Calculated properties

CsCO2N5 (C2/c); r2SCAN; net moment: 0.00 μB/atom
Sr2ZnInO5 (Cmc21); r2SCAN; electron density of states mass: 3.0 m_e; effective density of conduction states at 300 K: 1.3e+20 per cm³; distance to the next conduction band of its spin: 0.00 eV; distance to the conduction bottom of the other spin: 2.37 eV; hole mass: 2.5 m_e; hole density of states mass: 2.1 m_e
CsAtF2 (No. 166); r2SCAN shifted to the HSE06 gap; refractive index at 589 nm (across c): 1.59; refractive index at 589 nm (along c): 1.74
C12H19NOZn (P-1); HSE06; calculated least direct gap: 3.58 eV; calculated band gap with spin-orbit coupling: 3.53 eV
WSc6O12 (No. 148), carbon replacing oxygen, 18f (0.02, 0.18, 0.88), growth conditions giving the lowest defect formation energy; r2SCAN with HSE06 band edges (remark: further charges may be stable); formation energy with Fermi level at valence band top (charge +4): -6.45 eV; formation energy with Fermi level at valence band top (charge +3): -3.54 eV; formation energy with Fermi level at valence band top (charge +1): 1.97 eV; formation energy with Fermi level at valence band top (charge 0): 4.44 eV; formation energy with Fermi level at valence band top (charge -1): 7.90 eV
Y4AgGa3 (P4/mmm); r2SCAN; absorption of a small sphere in water (400 to 700 nm): 15 μm²/μm³; absorption of a small sphere in water (700 to 1350 nm): 3.8 μm²/μm³
CsLiSO3·2H2O (No. 8), n-type carriers; r2SCAN + SOC; Seebeck coefficient at 900 K (doping 1e+18 per cm³): -732 μV/K; Seebeck coefficient at 900 K (doping 1e+19 per cm³): -534 μV/K; Seebeck coefficient at 900 K (doping 1e+20 per cm³): -336 μV/K; Seebeck coefficient at 900 K (doping 1e+21 per cm³): -146 μV/K
Bi3CeTl3S8 (No. 166); r2SCAN+rVV10; mean electron mass: 23.00 m_e
Rh3CrCa2 (No. 166); SevenNet-0 (machine-learned potential); energy of formation: -0.30 eV/atom
BiIr2Ti2As (No. 6), selenium replacing arsenic, site 1b, x/a = 0.62, y/b = 0.5, z/c = 0.39; r2SCAN with HSE06 band edges (remark: further charges may be stable); transition level above valence band (+1/0): 1.08 eV; transition level below conduction band (+1/0): 0.16 eV
Hf4PdZn3 (P4/mmm); r2SCAN; resistivity times mean free path along worst axis: 40.0 ×10⁻¹⁶ Ω m²; spin polarisation of current: -1 %
Ag5PO4Se (No. 129); r2SCAN + SOC (remark: The undoped crystal's own electrons and holes change the coefficient by 10 μV/K or more up to 10¹⁸ per cm³ at 600 K and up to 10¹⁹ at 900 K, and the second set's often at heavier doping and lower temperature too. Those values hang on the gap, and on giving electrons and holes the same relaxation time. r2SCAN usually makes a gap too narrow. HSE06 gives these bands a gap of 1.34 eV); undoped Seebeck coefficient with scattering by density of states (600 K): -502 μV/K; undoped Seebeck coefficient with scattering by density of states (900 K): -339 μV/K